| Crystal | Space group | Method | Remark | Bulk over shear modulus | Longitudinal sound speed [km/s] | Transverse sound speed [km/s] | Mean sound speed [km/s] | Debye temperature [K] | Minimum lattice thermal conductivity [W/(m K)] |
|---|---|---|---|---|---|---|---|---|---|
| intermetallic CrAu7 | Fm-3m, #225 | r2SCAN | metallic, and in good metals electrons carry most of the heat | 5.67 | 3.25 | 1.23 | 1.39 | 160 | 0.47 |
| CaPd2Si (calcium palladium silicide) | Pnma, #62 | r2SCAN | metallic, and in good metals electrons carry most of the heat | 2.62 | 5.00 | 2.52 | 2.82 | 323 | 0.82 |
| PdAu2Zn6 | C2/m | r2SCAN | metallic, and in good metals electrons carry most of the heat | 3.46 | 3.98 | 1.82 | 2.05 | 249 | 0.71 |
| intermetallic CaLaGa3 | Cmcm, #63 | r2SCAN | metallic, and in good metals electrons carry most of the heat | 1.34 | 4.66 | 2.85 | 3.15 | 321 | 0.68 |
| intermetallic Mg8RuSn2 | Immm, #71 | r2SCAN | metallic, and in good metals electrons carry most of the heat | 1.97 | 4.65 | 2.56 | 2.85 | 306 | 0.71 |
| Ca2PdAs2 (calcium palladium arsenide) | C2/m, #12 | r2SCAN | metallic, and in good metals electrons carry most of the heat | 1.94 | 4.58 | 2.53 | 2.82 | 298 | 0.68 |
| intermetallic Ru4Rh3Pt2 | C2/m, #12 | r2SCAN | metallic, and in good metals electrons carry most of the heat | 1.69 | 6.09 | 3.50 | 3.89 | 481 | 1.3 |
| CaPdScO4 | C2/c | r2SCAN | - | 2.31 | 6.36 | 3.33 | 3.72 | 476 | 1.3 |